Calculations on C11H9CuIN3O (P-1, no. 2) with r2SCAN+rVV10 yield a modulus of rigidity of 3.8 GPa, a Young's modulus (Y) of 10.2 GPa, a negative ratio of transverse to axial strain of 0.36, a calculated density of 2.13 g cm⁻³, a B of 11.1 GPa and a universal anisotropy of 9.3.

With r2SCAN, we obtain for Cu2BaF8 (C2, no. 5) a Ba-projected mean phonon frequency of 86 cm⁻¹, a Cu-projected mean phonon frequency of 291 cm⁻¹ and a F-projected mean phonon frequency of 295 cm⁻¹.

With r2SCAN+rVV10, we obtain for a-In5Ge8Se87 (at.%) (remark: a learned potential made the glass) a vibrational specific heat (harmonic, T = 100 K) of 0.223 J/(g K), a vibrational specific heat (harmonic, T = 150 K) of 0.261 J/(g K), a vibrational specific heat (harmonic, T = 200 K) of 0.280 J/(g K), a vibrational specific heat (harmonic, T = 250 K) of 0.290 J/(g K), a vibrational specific heat (harmonic, T = 300 K) of 0.296 J/(g K) and a vibrational specific heat (harmonic, T = 400 K) of 0.302 J/(g K).

Calculations on BaGeSi (P-6m2, no. 187) with r2SCAN yield a V/N of 26.9 Å³/atom.

Calculations on Cu3GaTe4 (I-42m) with r2SCAN+rVV10 yield a calculated density of 6.24 g cm⁻³, an energy above the convex hull of competing phases of 5 meV atom⁻¹, a cohesive energy (E_coh) of 3.37 eV atom⁻¹ and a total density of states (TDOS) at E_F of 0.61 per eV per atom.

Calculations on PtRuNiTi (Pmmm, no. 47) with r2SCAN yield a calculated density of 12.4 g cm⁻³.

Calculations on Ir5MnTi4 (P4/mmm, no. 123) with r2SCAN yield a reflectance (λ = 450 nm) of 53 %, a reflectance (λ = 550 nm) of 52 %, a reflectance (λ = 633 nm) of 50 % and a reflectance (λ = 650 nm) of 50 %.

Calculations on B6N2P2SbAs (P1, no. 1) with PET-MAD-S 1.6 (machine-learned potential) yield a lowest zone-center optical phonon frequency (negative if imaginary) of 166.9 cm⁻¹.

Calculations on SrCuInS3 (P21/m) with r2SCAN shifted to the HSE06 gap yield a refractive index at 589 nm in a direction 36° from the a axis of 2.57, a refractive index n along [010] at λ = 589 nm of 2.61 and a n at 589 nm along the indicatrix axis 50° from the crystallographic c axis of 2.92.

With r2SCAN, we obtain for Ni5Fe2Zr2 (C2/m, no. 12) an unscreened plasma frequency of 3.01 eV, a Fermi-surface rms average of v_F of 2.91 ×10⁵ m/s, a ρ_0 × λ of 17.8 ×10⁻¹⁶ Ω m², a plasma frequency along the direction where it is lowest of 2.40 eV, a Drude plasma energy (maximum over directions) of 3.28 eV and a product of bulk resistivity and mean free path (ρ_0λ) along the optimal axis of 15.6 ×10⁻¹⁶ Ω m².

Calculations on Va_Si^0 in VTi2Si2Ge (Cmmm, no. 65) (supercell size: 36 atoms) with r2SCAN+D3(BJ)-ATM+SOC yield an electronic density of states near the Fermi level (within about 0.4 eV) of 0.643 states/eV per atom.

Calculations on Ga4CdP4S (R3m, no. 160) with r2SCAN with spin–orbit coupling yield an intrinsic carrier density at 900 K of 9.1e+14 cm^-3.